Calculated properties

[OFR2] WSi (space group Amm2, No. 38): volume of the conventional unit cell (Z = 2) = 59.01 Å³, volume per atom = 14.75 Å³
[DFT (PBEsol)] NbW8 (space group I4/mmm): volume of the conventional unit cell (18 atoms) = 285.4 Å³
[r2SCAN meta-GGA] Ca₃B₂N₄ (space group Cmce, No. 64): volume of the conventional unit cell (Z = 12) = 1558 Å³
[r2SCAN+SOC] Na₂HgF₅ (space group P4/mmm, No. 123): volume of the conventional unit cell = 141.4 Å³, number of atoms in the cell = 8